First-principles data

Formula	Symmetry	Case	Functional	V/N [Å^3/atom]
PbCd3S3Se	R3m	at 2 GPa	PET-OMAD-S (machine-learned potential)	26.7